Compound; Space group; System; Method; Result; measured
ZrS2 (zirconium disulphide); P21/m; -; HSEsol; calculated band gap 1.63 eV; ZrS2 (P-3m1): band gap 1.82 eV
bismuth magnesium oxide (Bi2Mg4O9); P-3c1; Va_{Bi}^0 center, Bi-rich; r2SCAN; "unrelaxed formation energy 10.75 eV; change of net moment 1 μB"; -
magnesium cadmium sulfide (MgCd5S6); P3m1; -; r2SCAN; "lattice constant a 4.140 Å; lattice constant c 20.17 Å"; -
brizziite (sodium metaantimonate); -; -; r2SCAN; "density 4.94 g/cm³; energy above competing phases -86 meV/atom; cohesive energy 4.22 eV/atom"; density 4.95 g/cm³ (brizziite, calculated from X-ray cell)
Rb2Tl2PbBr6; C2/m; -; r2SCAN+rVV10; distance to the next valence band 0.28 eV; -
YHfIr; Pnma; -; r2SCAN; "mean Bader charge (Y) 1.60 e; mean Bader charge (Hf) 1.33 e; mean Bader charge (Ir) -2.93 e"; -
vanadium chromium boride (VCrB3); Cmcm; -; r2SCAN; resistivity times mean free path along worst axis 19.5 ×10⁻¹⁶ Ω m²; -
AlO3Si; P-31m; C_{O} center; r2SCAN with HSE06 band edges; "transition level above valence band (+2/+1) 0.56 eV; transition level below conduction band (+2/+1) 6.25 eV; transition level above valence band (+1/0) 1.63 eV; transition level below conduction band (+1/0) 5.18 eV; transition level above valence band (0/-1) 2.44 eV; transition level below conduction band (0/-1) 4.37 eV"; -